Simulation summary

Formula & Symmetry & Method & Result \\
\hline
cubic K$_2$CsSb & - & PET-OMat-S+D3(BJ) (machine-learned potential) & cell volume V 628.8 Å³; number of atoms in the cell 16 \\
Zn$_4$Se$_3$S & P$\bar{4}$3m & Stillinger-Weber (force field) & cell volume V 176.7 Å³; number of formula units Z 1; volume per atom 22.09 Å³ \\
Zr$_2$Hf$_4$C$_3$O$_2$ & C2 & MACE-MPA-0 (machine-learned potential) & cell volume V 295.3 Å³; number of formula units Z 2; volume per atom 13.42 Å³ \\
Mg$_4$CdS$_2$Te$_3$ & Cm & SOGGA & cell volume V 571.6 Å³; number of formula units Z 2 \\
ZnPt$_2$Ni & I4/mmm & DFT-PBE & cell volume V (8 atoms) 112.2 Å³ \\
AlZn$_2$Rh & I$\bar{4}$m2 & TM & cell volume V 108.2 Å³; number of formula units Z 2; volume per atom 13.53 Å³ \\
Mn$_3$CaGe & Pmma & DFT-r2SCAN & cell volume V (Z = 8) 756.8 Å³ \\
SnZr$_3$Hf$_2$Sb$_3$ & Cmcm & r²SCAN+rVV10 & cell volume V (Z = 4) 783.4 Å³ \\